Simulation summary

compound, symmetry, theory, result
α-BeH2, Ibam, rVV10, volume of the conventional unit cell 284.4 Å³; number of atoms in the cell 36
AlGaN2, No. 156, MACE-MPA-0+D3(BJ) (machine-learned potential), unit cell volume 43.82 Å³; number of atoms in the cell 4
GaAlIn3Sc2YN8, No. 8, DFT (LDA), unit-cell volume (Z = 2) 361.2 Å³; volume per atom 11.29 Å³
Cd2Sn2As3Sb, C2, DFT-PBEsol, volume of the conventional unit cell (16 atoms) 470.8 Å³
Lu2Sn2O7, Fd-3m, DFT-HSE06, unit cell volume 1093 Å³; number of formula units Z 8
KBO2, R-3c, HSEsol, volume of the unit cell (hexagonal axes) 1005 Å³; number of formula units Z 18; volume per atom 13.96 Å³
SrPbO3, I4/mcm, LAK, volume of the conventional unit cell (Z = 4) 305.2 Å³; volume per atom 15.26 Å³
IrI3, No. 12, rVV10, unit cell volume 536.8 Å³; number of formula units Z 4; volume per atom 33.55 Å³